Computed values

Q: What does anisotropic Eliashberg theory in r2SCAN give for Rh3Zn4 (R-3)?
A: The r2SCAN superconducting critical temperature from the anisotropic Eliashberg equations with any spin–orbit coupling (SOC) correction applied is 0.0 K.